Task: estimate the DFT-r2SCAN result for YSc3O6 (space group P21/m).
Answer: volume of the conventional unit cell (Z = 2) 230.2 Å³ and volume per atom 11.51 Å³

Q: What does GFN1-xTB (tight binding) give for SiSn (space group P63mc, hexagonal)?
A: The volume of the conventional unit cell is 440.1 Å³ and the number of formula units Z is 8.